{"compound": "sulvanite Cu3VS4", "method": "r²SCAN", "remark": "signs depend on the cell's orientation", "ionic Pockels tensor component r41^ion [pm/V]": -0.17}
{"compound": "Fd-3m Fe3O4(100) on C2/m Ga2O3(100)", "method": "r2SCAN+rVV10", "shortest interatomic distance across the interface [Å]": 1.98, "interfacial dipole [eV]": -0.05}
{"compound": "CdZnTe2", "space_group": "P-4m2", "method": "r2SCAN+rVV10 and r2SCAN", "⟨ħω_LO⟩ [meV]": 23}
{"compound": "IrAsS4", "space_group": "C2/m", "system": "holes", "method": "HSE06 with spin–orbit coupling", "thermoelectric power at 900 K and a carrier density of 1e+18 cm⁻³ [uV/K]": 369, "thermoelectric power at 900 K and a carrier density of 1e+19 cm⁻³ [uV/K]": 589, "thermoelectric power at 900 K and a carrier density of 1e+20 cm⁻³ [uV/K]": 399, "thermoelectric power at 900 K and a carrier density of 1e+21 cm⁻³ [uV/K]": 206}
{"compound": "Ag2TeSe4", "space_group": "Pbam", "method": "r2SCAN+rVV10", "L*": 74, "a* coordinate in CIELAB color space": 1, "colour coordinate b*": 3, "CIELAB chroma C*": 4}
{"compound": "Zr5Ga3C", "space_group": "P6_3/mcm", "system": "(10-10) face", "method": "r²SCAN", "surface energy σ [J m⁻²]": 1.73}
{"compound": "Mg3HfPt12", "space_group": "P4/mmm", "method": "r²SCAN", "ρ × λ (worst axis) [×10⁻¹⁶ Ω m²]": 15.6}
{"compound": "Ta2PdSe6", "space_group": "C2/m", "method": "r2SCAN+rVV10", "V/N [Å3/atom]": 22.3}
{"compound": "Ag4Mg2F9", "space_group": "C2/c", "method": "HSE06", "highest Ag on-site moment magnitude within atom-centered spheres [μB]": 0.23}
{"compound": "Cs2LuScS4", "space_group": "P-3m1", "method": "r2SCAN+rVV10", "electron effective mass for density of states calculations [m_e]": 1.5, "NC (300 K) [per cm³]": 4.6e+19, "energy separation between the two lowest conduction bands [eV]": 0.42, "hole effective mass mh* [m_e]": 1.0, "m*_DOS,h [m_e]": 2.4, "effective density of states for holes at room temperature [per cm³]": 9.5e+19}
{"compound": "ZnGaAsS", "space_group": "R3m", "system": "C(As)", "method": "r2SCAN with HSE06 band edges", "(0/-) acceptor level above the valence band [eV]": 0.04, "(0/-) acceptor level below the conduction band [eV]": 1.87}
{"compound": "YNbON2", "space_group": "Pmc21", "method": "r²SCAN", "energy above the convex hull [meV atom⁻¹]": 59, "cohesive energy Ec [eV per atom]": 6.70, "density [g cm⁻³]": 6.04}